Ti7Te (space group Fm-3m) by SevenNet-0 (machine-learned potential) -> cell volume V (32 atoms) 572.7 Å³, volume per atom 17.90 Å³
trigonal BiSnSbO6 (space group P312, trigonal) by r2SCAN -> unit cell volume (9 atoms) 123.4 Å³
triclinic Sn2ZrTiS4Se4 (space group P-1, triclinic) by rev-vdW-DF2 -> unit-cell volume 282.2 Å³, number of atoms in the cell 12
orthorhombic HgSCN (space group Pnnm, orthorhombic) by r2SCAN -> cell volume (Z = 4) 358.6 Å³
orthorhombic Y2RuNiZn (space group Imm2, orthorhombic) by MACE-MPA-0 (machine-learned potential) -> conventional cell volume 196.0 Å³, number of atoms in the cell 10, volume per atom 19.60 Å³
rhombohedral InGa4P3As2 (space group R3m, rhombohedral) by MACE-MPA-0+D3(BJ) (machine-learned potential) -> volume of the unit cell (hexagonal axes) 670.2 Å³, number of formula units Z 3
ThMn12-type TiBe12 by vdW-DF2 -> unit cell volume (Z = 2) 220.7 Å³
monoclinic Na3CrF6 by PBE -> unit-cell volume 258.4 Å³, number of atoms in the cell 20
ZnTe (space group F-43m) by r²SCAN+rVV10 -> conventional cell volume (8 atoms) 225.9 Å³, volume per atom 28.24 Å³
monoclinic CaCdNb4O12 (space group C2/m, monoclinic) by r2SCAN -> unit cell volume 468.6 Å³, number of atoms in the cell 36
monoclinic Ca2Fe2Si2N (space group C2/m, monoclinic) by r2SCAN -> volume of the conventional unit cell (Z = 2) 225.1 Å³
cubic Ba3GeO (space group Pm-3m, cubic) by r²SCAN+rVV10 -> unit-cell volume (Z = 1) 152.6 Å³
monoclinic FeTaO4 (space group C2/m, monoclinic) by PBE -> unit-cell volume 316.8 Å³, number of atoms in the cell 24, volume per atom 13.20 Å³
tetragonal TaPt6Sn (space group P4/mmm, tetragonal) by r2SCAN -> volume of the unit cell 128.3 Å³, number of atoms in the cell 8
orthorhombic NbCrCSi (space group Pmm2, orthorhombic) by PBE -> unit-cell volume (4 atoms) 49.74 Å³, volume per atom 12.43 Å³
monoclinic Mn2TaN3 (space group Cc, monoclinic) by r2SCAN -> unit cell volume 310.1 Å³, number of formula units Z 4, volume per atom 12.92 Å³